Simulation summary

CaPt4B (P6/mmm)
functional: r2SCAN
absorption cross section per unit volume of a small sphere in water from 400 to 700 nm: 16 μm²/μm³
absorption cross section per unit volume of a small sphere in water from 700 to 1350 nm: 5.0 μm²/μm³

Y4Ga2O (I4/mmm)
functional: r2SCAN+rVV10
work of adhesion to Al(111) (r2SCAN+rVV10): 1.87 J m⁻²
r2SCAN+rVV10 interfacial energy with Al(111): 0.28 J m⁻²
r2SCAN+rVV10 wetting ratio with Al(111): 0.854